First-principles data

Task: estimate the r2SCAN+rVV10 result for SrZrCl6 [R-3].
Answer: electron DOS mass mde 8.0 m₀, Nc at 300 K 5.6e+20 per cm³, E_CB2 − E_CB1 0.01 eV, valence-band hole effective mass 7.3 m₀, hole density-of-states effective mass 20 m₀ and effective density of states in the valence band at 300 K 2.3e+21 per cm³

Task: estimate the r²SCAN result for Fe2Al2Si [P-3m1].
Answer: ΔEf -0.1 eV per atom

Task: estimate the r²SCAN result for SrEuAg2As2 [P-3m1].
Answer: ΔEf -0.9 eV per atom

Task: estimate the r²SCAN result for Sc2MgPd4Ga [P4/mmm].
Answer: mean Bader basin volume V_Bader of Sc 10.2 Å^3, mean Bader basin volume V_Bader of Mg 5.7 Å^3, mean Bader basin volume V_Bader of Pd 22.5 Å^3 and mean Bader basin volume V_Bader of Ga 14.7 Å^3

Task: estimate the r²SCAN result for Sc2Ir5Ge [Pbam].
Answer: DOS at the Fermi level (SOC included) 0.29 per eV per atom

Q: What does r²SCAN give for Y2MgRhO6 [P2_1/c]?
A: The V/N is 11 A^3/atom.

Task: estimate the GFN1-xTB (tight binding) result for AgBrCl [P21/m] (+2% uniaxial strain along [010], other dimensions held) (remark: doubtful: it relaxed to a cell whose proportions differ from the given one's by over 8%).
Answer: lowest Γ-point phonon frequency excluding acoustic modes (imaginary reported as negative) 26.96 cm⁻¹

Q: What does r²SCAN give for Pd3B [Pnma]?
A: The plasma energy ħω_p along a is 3.7 eV, the ωp (E ∥ b) is 4.8 eV and the ħω_p,c is 5.0 eV.